Calculated properties

Crystal  Symmetry  Functional  Result
Hf3O8  Cmmm, no. 65  MACE-MPA-0 (machine-learned potential)  cell volume (22 atoms) 308.3 Å³; volume per atom 14.01 Å³
Rb2LiFeF6  P-3m1, no. 164  PBE  unit cell volume (10 atoms) 164.1 Å³; volume per atom 16.41 Å³